MgSnS3 (space group #62) by PET-OMAD-S (machine-learned potential) → conventional cell volume (20 atoms) 404.4 Å³, volume per atom 20.22 Å³
orthorhombic Ba2SiO4 (space group Pnma) by r²SCAN → volume of the conventional unit cell 447.7 Å³, number of formula units Z 4
LiGaO2 (space group #156) by PBE → conventional cell volume (4 atoms) 44.88 Å³, volume per atom 11.22 Å³
TaSiC2 (space group #160) by PBE → cell volume (hexagonal axes, 12 atoms) 148.9 Å³
kesterite-type Cu2ZnGeTe4 by PET-OMAD-S (machine-learned potential) → unit cell volume (16 atoms) 428.1 Å³
Th3N4 (space group R-3m) by rev-vdW-DF2 → volume of the unit cell (hexagonal axes) 353.6 Å³, number of atoms in the cell 21
InPdAu6 (space group #139) by r²SCAN → unit cell volume (Z = 2) 280.2 Å³
Na2Li2TeSe3 (space group #156) by MACE-MPA-0+D3(BJ) (machine-learned potential) → cell volume 181.0 Å³, number of atoms in the cell 8
FeNi2Si3 (space group P-3m1) by r²SCAN → unit cell volume 64.92 Å³, number of formula units Z 1, volume per atom 10.82 Å³
TmZr2Pd9 (space group #123) by r²SCAN → conventional cell volume 194.3 Å³, number of atoms in the cell 12
MgCd3Se4 (space group Cm) by PBEsol → volume of the conventional unit cell 443.5 Å³, number of formula units Z 2
K3Na2LiTeO6 (space group #9) by r²SCAN → conventional cell volume 742.0 Å³, number of atoms in the cell 52